[HSE06 with spin–orbit coupling] antimony triselenide (R-3c), n-type carriers: peak τ-scaled power factor σS²/τ at 300 K = 28 ×10¹⁰ W/(m K² s), peak τ-scaled power factor σS²/τ at 600 K = 65 ×10¹⁰ W/(m K² s), peak τ-scaled power factor σS²/τ at 900 K = 89 ×10¹⁰ W/(m K² s)
[HSE06] hafnia (Pca2_1), As-for-O substitution, site 4a: 0.13 0.43 0.36 (remark: further charges may be stable): zero-phonon line (ZPL) for hole capture at q = -1 = 3.42 eV
[r²SCAN+rVV10] Rb5I4Br (Immm): splitting of the top two valence bands = 0.00 eV
[r²SCAN with HSE06 band edges] CaAu2O4 (I41/a), N on O's site: (+/0) level relative to the valence band maximum = 0.50 eV, (+/0) level's depth below the conduction band minimum = 2.85 eV, (0/-) level relative to the valence band maximum = 2.56 eV, (0/-) level's depth below the conduction band minimum = 0.79 eV
[PBEsol] Cs2PoCl2Br4 (I4/mmm), (101) slab, slab thickness = 6.3 Å: VBM depth below vacuum = 6.42 eV
[r²SCAN+rVV10] K3Au3As2 (R-3m): DOS effective mass md* of the conduction band = 0.37 m0, effective DOS Nc (T = 300 K) = 5.6e+18 cm^-3, CB1–CB2 separation = 0.81 eV, mh* = 0.61 m0, hole DOS mass mdh = 1.2 m0, NV (300 K) = 3.3e+19 cm^-3
[r²SCAN+rVV10] Cs5TaS4Br2 (Amm2): cell volume per atom = 41.2 A^3/atom
[r2SCAN] Cu3NbSe3S (R3m): shortest Cu–S bond length = 2.32 angstrom, shortest Nb–S bond length = 2.32 angstrom, shortest Nb–Se bond length = 2.44 angstrom
[r2SCAN] SrMg2Ga2N4 (Cm): bulk modulus B0 = 129 GPa
[r2SCAN] PuOF2 (C2/c): convex hull distance ΔE_hull = 86 meV per atom, cohesive energy per atom = 5.65 eV atom⁻¹, D_calc = 7.65 g/cm^3, ΔHf (incl. SOC) = -3.725 eV atom⁻¹
[r2SCAN] CaCu4Zn5In2 (P4/mbm), (111) slab: specific surface energy = 1.14 J m-2
[r2SCAN] Y3CrS6 (Pnnm): vibrational free energy F_vib at T = 50 K = 40 meV per atom, vibrational free energy F_vib at T = 100 K = 37 meV per atom, vibrational free energy F_vib at T = 200 K = 24 meV per atom, vibrational free energy F_vib at T = 298 K = 0.0 meV per atom, vibrational free energy F_vib at T = 600 K = -114 meV per atom, vibrational free energy F_vib at T = 1000 K = -324 meV per atom